Simulation summary

With r2SCAN with HSE06 band edges, we obtain for Te on Mo's site in Zn2MoO4(TeO3) (P21) (remark: further charges may be stable) a 300 K emission peak width (FWHM) for capture of a VBM hole by the -2 charge state of 0.56 eV.
With r2SCAN with HSE06 band edges, we obtain for a missing La atom (v$_{\mathrm{La}}$) in barium lanthanum platinum oxide BaLa$_2$PtO$_5$ (P4/mbm) (remark: further charges may be stable) a full width at half maximum of the emission band at 300 K for electron capture at charge -2 of 0.52 eV.